Calculated properties

crystal & symmetry & method & result \\
\hline
La3Mg2Ag3In & Amm2 & r2SCAN & mean atoms-in-molecules (AIM) basin volume for La 25.8 Å^3; mean atoms-in-molecules (AIM) basin volume for Mg 10.7 Å^3; mean atoms-in-molecules (AIM) basin volume for Ag 35.1 Å^3; mean atoms-in-molecules (AIM) basin volume for In 30.4 Å^3 \\
monoclinic Tl2MoCl2F4 & C2/m & r2SCAN+U & mean atoms-in-molecules (AIM) basin volume for Tl 29.4 Å^3; mean atoms-in-molecules (AIM) basin volume for Mo 11.0 Å^3; mean atoms-in-molecules (AIM) basin volume for Cl 28.3 Å^3; mean atoms-in-molecules (AIM) basin volume for F 15.7 Å^3 \\
orthorhombic hafnium zirconium gold nitride HfZrAuN & Cmcm & r2SCAN & mean atoms-in-molecules (AIM) basin volume for Hf 13.6 Å^3; mean atoms-in-molecules (AIM) basin volume for Zr 13.8 Å^3; mean atoms-in-molecules (AIM) basin volume for Au 23.5 Å^3; mean atoms-in-molecules (AIM) basin volume for N 12.1 Å^3 \\
trigonal potassium strontium lanthanum bromide KSrLaBr6 & P-31c & r2SCAN+rVV10 & mean atoms-in-molecules (AIM) basin volume for K 22.6 Å^3; mean atoms-in-molecules (AIM) basin volume for Sr 19.6 Å^3; mean atoms-in-molecules (AIM) basin volume for La 21.7 Å^3; mean atoms-in-molecules (AIM) basin volume for Br 45.7 Å^3 \\
monoclinic BaLaBS4 & P2_1/m & r2SCAN & mean atoms-in-molecules (AIM) basin volume for Ba 26.8 Å^3; mean atoms-in-molecules (AIM) basin volume for La 20.4 Å^3; mean atoms-in-molecules (AIM) basin volume for B 3.9 Å^3; mean atoms-in-molecules (AIM) basin volume for S 27.8 Å^3 \\
monoclinic yttrium tin fluoride Y2SnF8 & C2/m & r2SCAN & mean atoms-in-molecules (AIM) basin volume for Y 11.6 Å^3; mean atoms-in-molecules (AIM) basin volume for Sn 18.6 Å^3; mean atoms-in-molecules (AIM) basin volume for F 13.0 Å^3 \\
CeEuNi2Sn4 & Amm2 & r2SCAN & mean atoms-in-molecules (AIM) basin volume for Ce 23.2 Å^3; mean atoms-in-molecules (AIM) basin volume for Eu 21.1 Å^3; mean atoms-in-molecules (AIM) basin volume for Ni 16.8 Å^3; mean atoms-in-molecules (AIM) basin volume for Sn 27.0 Å^3 \\
hexagonal LiTcO4·3H2O & P6_3mc & r2SCAN+rVV10 & mean atoms-in-molecules (AIM) basin volume for Li 3.0 Å^3; mean atoms-in-molecules (AIM) basin volume for Tc 11.1 Å^3; mean atoms-in-molecules (AIM) basin volume for O 16.3 Å^3; mean atoms-in-molecules (AIM) basin volume for H 1.9 Å^3 \\
tetragonal Nb-Pt-Zn compound NbPt4Zn3 & P4/mmm & r2SCAN & mean atoms-in-molecules (AIM) basin volume for Nb 12.9 Å^3; mean atoms-in-molecules (AIM) basin volume for Pt 18.4 Å^3; mean atoms-in-molecules (AIM) basin volume for Zn 10.2 Å^3 \\
hexagonal V-Zn compound VZn15 & P-6m2 & r2SCAN & mean atoms-in-molecules (AIM) basin volume for V 12.2 Å^3; mean atoms-in-molecules (AIM) basin volume for Zn 14.3 Å^3 \\
monoclinic Ti-V-Mo compound TiV2Mo6 & C2/m & r2SCAN & mean atoms-in-molecules (AIM) basin volume for Ti 10.1 Å^3; mean atoms-in-molecules (AIM) basin volume for V 11.6 Å^3; mean atoms-in-molecules (AIM) basin volume for Mo 17.1 Å^3 \\
monoclinic In-Ga-Bi compound In2Ga4Bi & P2/m & r2SCAN & mean atoms-in-molecules (AIM) basin volume for In 25.9 Å^3; mean atoms-in-molecules (AIM) basin volume for Ga 19.9 Å^3; mean atoms-in-molecules (AIM) basin volume for Bi 31.5 Å^3 \\